crystal, space group, case, functional, remark, result, measured
Al₂Br₄I₄Mn, C2/m, -, r²SCAN+U+rVV10 shifted to the HSE06 gap, -, energy at which direct absorption first reaches 1 per micrometre 4.40 eV; calculated blueshift of the absorption onset from the bandgap 0.50 eV; energy at which direct absorption first reaches 10 per micrometre 4.69 eV; direct absorption coefficient at 589 nm 0.00 per μm; ideal solar conversion efficiency of a 0.5 micron thick PV cell without phonon-assisted absorption 0.0 %, -
CoRu₄V₅, P4/mmm, -0.75% equibiaxial strain in (001), PET-OMat-S (machine-learned potential), -, "strain energy per atom 0.909 meV atom⁻¹; average in-plane normal stress (+ tensile, − compressive) -1.472 GPa", -
CsRb2ZrCl8, P2/m, -, r²SCAN+rVV10, -, Cs-site Vzz 3.12 ×10²¹ V/m²; Cs quadrupolar asymmetry parameter ηQ 0.50; magnitude of the Cs quadrupole coupling constant 0.259 MHz; Cs NQR frequency ν_NQR (highest line) 0.054 MHz; Rb-site Vzz -2.49 ×10²¹ V/m²; Rb quadrupolar asymmetry parameter ηQ 0.45, -
Cl₆CrIn, C2, calculated at 600 K, r²SCAN+U+rVV10, -, phonon frequency below which 50% of the heat is carried for a grain size of 100 nm 43 cm^-1; phonon frequency below which 90% of the heat is carried for a grain size of 100 nm 90 cm^-1, -
pseudocubic Si3P4, P-43m, "interstitial Si, in the growth that favours it most", r²SCAN with HSE06 band edges, further charges may be stable, energy of formation for net charge +4 with the electron chemical potential at the VBM -0.61 eV, -
rock-salt MgO (100) covered by fluorite-type NiSi₂ (110), -, -, r²SCAN+rVV10, -, closest atomic contact across the interface 3.13 Å; interface dipole potential step ΔV 0.424 eV, -
Hf₃O₈Sr₂, C2/m, -, r2SCAN, -, V/N 15.2 A^3/atom, -
Cr3Si-type trimolybdenum silicide, -, -, LDA, -, lattice parameter a 4.834 Å, a = 4.89 Å (cubic)
Mg₁₅Sc, P6̄m2, "neutral V_Mg (site 5 of 5), supercell of 48 atoms", HSE12s, -, mean density of states in a window of roughly ±0.4 eV centred on EF 0.413 states/eV per atom, -
Pd₃Zn, Pm3̄m, +1.5% equibiaxial strain in (001), LDA (VWN), -, calculated band gap 0.00 eV, -
CuGa3As2Se2, P-4m2, -, r2SCAN, -, "basal-plane hole effective mass 0.51 m₀; c-axis hole mass mh,c 0.87 m₀", -
Nd2O2S, P-3m1, holes, HSE06, -, peak thermoelectric power factor per relaxation time at 300 K 14 ×10¹⁰ W/(m K² s); peak thermoelectric power factor per relaxation time at 600 K 31 ×10¹⁰ W/(m K² s); peak thermoelectric power factor per relaxation time at 900 K 45 ×10¹⁰ W/(m K² s), -
CdRbTbTe₃, Cmcm, calculated at 300 K, r²SCAN+rVV10, -, lattice thermal conductivity κL 0.99 W/(m K); lattice thermal conductivity without isotope scattering 0.99 W/(m K); lattice thermal conductivity at a grain size of 100 nm 0.80 W/(m K); phonon thermal diffusivity 0.85 mm²/s; constant-volume heat capacity 1.16 MJ/(m³ K); heat-capacity-weighted anharmonic linewidth-to-frequency ratio in percent 2.4, -
Co₆IrRh, P6̄m2, -, r2SCAN, -, 3d orbital population per Co atom (occupied states) 7.7; Co 3d-band center vs. EF (occupied states) -2.66 eV; 4d orbital population per Rh atom (occupied states) 8.4; Rh 4d-band center vs. EF (occupied states) -3.01 eV; 5d orbital population per Ir atom (occupied states) 8.1; Ir 5d-band center vs. EF (occupied states) -3.38 eV, -
CrTl, Fd-3m, -, HISS, -, V/N 22.5 A^3/atom, -
O₁₅S₂Sb₆, Ccc2, -, r2SCAN, -, second-order elastic constant C44 29.0 GPa; second-order elastic constant C55 22.8 GPa; second-order elastic constant C66 33.8 GPa, -